Simulation summary

Task: estimate the DFT (r2SCAN) result for monoclinic Al1 Ga2 Pd8 in C2/m, monoclinic.
Answer: main component V$_{zz}$ of the EFG tensor at Ga 3.72 ×10²¹ V/m², Ga quadrupolar asymmetry parameter η$_Q$ 0.86, Ga quadrupolar coupling constant C$_Q$ (absolute value) 15.4 MHz, highest Ga NQR frequency 8.58 MHz, main component V$_{zz}$ of the EFG tensor at Al -1.57 ×10²¹ V/m² and Al quadrupolar asymmetry parameter η$_Q$ 0.07

Task: estimate the DFT (r2SCAN) result for Li3ZnGa in P21/m.
Answer: main component V$_{zz}$ of the EFG tensor at Zn 2.76 ×10²¹ V/m², Zn quadrupolar asymmetry parameter η$_Q$ 0.48, Zn quadrupolar coupling constant C$_Q$ (absolute value) 8.15 MHz, highest Zn NQR frequency 2.35 MHz, main component V$_{zz}$ of the EFG tensor at Ga 1.41 ×10²¹ V/m² and Ga quadrupolar asymmetry parameter η$_Q$ 0.40

Q: What does DFT (r2SCAN) give for orthorhombic Cd1 F7 Hf1 Rb1 in Cmcm, orthorhombic?
A: The main component V$_{zz}$ of the EFG tensor at Rb is -4.33 ×10²¹ V/m², the Rb quadrupolar asymmetry parameter η$_Q$ is 0.61, the Rb quadrupolar coupling constant C$_Q$ (absolute value) is 14.0 MHz, the highest Rb NQR frequency is 7.42 MHz, the main component V$_{zz}$ of the EFG tensor at Cd is -4.55 ×10²¹ V/m² and the Cd quadrupolar asymmetry parameter η$_Q$ is 0.98.

Task: estimate the r2SCAN+rVV10 result for tetragonal Ag2 Cd2 Cl7 Rb1 in I4/mmm, tetragonal.
Answer: main component V$_{zz}$ of the EFG tensor at Rb -0.82 ×10²¹ V/m², Rb quadrupolar asymmetry parameter η$_Q$ 0.00, Rb quadrupolar coupling constant C$_Q$ (absolute value) 2.65 MHz, highest Rb NQR frequency 1.32 MHz, main component V$_{zz}$ of the EFG tensor at Ag 0.69 ×10²¹ V/m² and Ag quadrupolar asymmetry parameter η$_Q$ 0.00

Task: estimate the r2SCAN+U result for trigonal Ba3 O9 Pu1 Sc2 in P-3m1, trigonal.
Answer: main component V$_{zz}$ of the EFG tensor at Sc 0.44 ×10²¹ V/m², Sc quadrupolar asymmetry parameter η$_Q$ 0.00, Sc quadrupolar coupling constant C$_Q$ (absolute value) 2.35 MHz and highest Sc NQR frequency 0.503 MHz

Q: What does r2SCAN+rVV10 give for monoclinic C$_{16}$H$_{12}$BrNO$_3$ in P2$_1$, monoclinic?
A: The main component V$_{zz}$ of the EFG tensor at N is -8.49 ×10²¹ V/m², the N quadrupolar asymmetry parameter η$_Q$ is 0.33, the N quadrupolar coupling constant C$_Q$ (absolute value) is 4.19 MHz, the highest N NQR frequency is 3.50 MHz, the main component V$_{zz}$ of the EFG tensor at Br is 72.7 ×10²¹ V/m² and the Br quadrupolar asymmetry parameter η$_Q$ is 0.11.

Task: estimate the DFT (r2SCAN) result for orthorhombic Co2 Fe1 Mn1 P2 in Pmc2$_1$, orthorhombic.
Answer: main component V$_{zz}$ of the EFG tensor at Mn -1.05 ×10²¹ V/m², Mn quadrupolar asymmetry parameter η$_Q$ 0.37, Mn quadrupolar coupling constant C$_Q$ (absolute value) 8.36 MHz, highest Mn NQR frequency 2.44 MHz, main component V$_{zz}$ of the EFG tensor at Fe -0.92 ×10²¹ V/m² and Fe quadrupolar asymmetry parameter η$_Q$ 0.86

Task: estimate the DFT (r2SCAN) result for monoclinic Cd2 Ir1 Na3 O6 in C2/m, monoclinic.
Answer: main component V$_{zz}$ of the EFG tensor at Cd 6.76 ×10²¹ V/m² and Cd quadrupolar asymmetry parameter η$_Q$ 0.36

Q: What does DFT (r2SCAN) give for CaZn2Al5 in Immm?
A: The main component V$_{zz}$ of the EFG tensor at Ca is 1.06 ×10²¹ V/m², the Ca quadrupolar asymmetry parameter η$_Q$ is 0.58, the Ca quadrupolar coupling constant C$_Q$ (absolute value) is 1.05 MHz, the highest Ca NQR frequency is 0.216 MHz, the main component V$_{zz}$ of the EFG tensor at Zn is -1.43 ×10²¹ V/m² and the Zn quadrupolar asymmetry parameter η$_Q$ is 0.77.

Q: What does r2SCAN+rVV10 give for cubic Ag3 Bi4 La3 in I-43d, cubic?
A: The main component V$_{zz}$ of the EFG tensor at La is 2.81 ×10²¹ V/m², the La quadrupolar asymmetry parameter η$_Q$ is 0.00, the La quadrupolar coupling constant C$_Q$ (absolute value) is 14.0 MHz, the highest La NQR frequency is 3.00 MHz, the main component V$_{zz}$ of the EFG tensor at Ag is -2.49 ×10²¹ V/m² and the Ag quadrupolar asymmetry parameter η$_Q$ is 0.00.

Task: estimate the DFT (r2SCAN) result for monoclinic Ag2 Mg5 in C2/c, monoclinic.
Answer: main component V$_{zz}$ of the EFG tensor at Ag 2.36 ×10²¹ V/m² and Ag quadrupolar asymmetry parameter η$_Q$ 0.18

Task: estimate the r2SCAN+rVV10 result for triclinic C$_{12}$H$_{16}$BN$_6$NaS$_3$ in P-1, triclinic.
Answer: main component V$_{zz}$ of the EFG tensor at Na -0.78 ×10²¹ V/m², Na quadrupolar asymmetry parameter η$_Q$ 0.57, Na quadrupolar coupling constant C$_Q$ (absolute value) 1.95 MHz, highest Na NQR frequency 1.03 MHz, main component V$_{zz}$ of the EFG tensor at B -1.63 ×10²¹ V/m² and B quadrupolar asymmetry parameter η$_Q$ 0.04